First-principles data

* CdSiAsP (space group I212121), holes in the valence band: HSE06 + spin-orbit coupling S (300 K, doping 1e+18 cm⁻³) 396 μV/K, S (300 K, doping 1e+19 cm⁻³) 223 μV/K, S (300 K, doping 1e+20 cm⁻³) 128 μV/K, S (300 K, doping 1e+21 cm⁻³) 68 μV/K